Simulation summary

compound & space group & theory & ⟨V_Bader⟩(Cu) [Å³] & ⟨V_Bader⟩(Al) [Å³] & ⟨V_Bader⟩(Se) [Å³] \\
\hline
Cu2AlSe3 & Cc, no. 9 & DFT (r2SCAN) & 14.7 & 6.5 & 30.5 \\